Calculated properties

According to LDA, Hf2GaRbO6 in P4/mmm has a calculated band gap of 1.59 eV.

According to PBEsol+DMFT, MnV3Zn2O8 in R-3m ((0001) plane strained biaxially by +1.5%) has a largest lasting moment of a d shell in the paramagnet of 4.616 μB and a largest instantaneous moment of a d shell of 4.660 μB.

At the HSE06 + spin-orbit coupling level, electrons in Sr3SnSe4 in Pmm2 shows a Seebeck coefficient at 300 K (doping 1e+18 per cm³) of -382 μV/K, a Seebeck coefficient at 300 K (doping 1e+19 per cm³) of -188 μV/K and a Seebeck coefficient at 300 K (doping 1e+20 per cm³) of -41 μV/K.

At the r2SCAN+rVV10 level, AuBa3N in P2_1/m shows a colour CIELAB (L*) of 65, a colour CIELAB (a*) of -4, a colour CIELAB (b*) of 6 and a colour CIELAB (C*) of 8.